DFT results

AlSe (aluminum monoselenide) (R3m), start: r²SCAN by G0W0@r2SCAN → least direct gap by G0W0 from r2SCAN 3.56 eV, excess of the least direct gap over the band gap by G0W0 from r2SCAN 1.06 eV
Bi2SrO6 (P-31m) by G0W0@r2SCAN → least direct gap by G0W0 from r2SCAN 3.33 eV, excess of the least direct gap over the band gap by G0W0 from r2SCAN 0.22 eV